First-principles data

Compound, Functional, Remark, Conduction band lineup (second layer measured from the first layer) [eV]
KNbO3/LaGa0.25Sc0.75O3 on SrTiO3(001), a dielectric-dependent hybrid + spin-orbit coupling, this method failed a lab check: barrier for electrons, 3.50